ScZrRh in Cmcm, no. 63 by r2SCAN meta-GGA -> real part of the dielectric constant at a wavelength of 633 nm -4.7, ε_2 at 633 nm 21
MoFe5 in F-43m, no. 216 by r2SCAN meta-GGA -> real part of the dielectric constant at a wavelength of 633 nm -1.5, ε_2 at 633 nm 32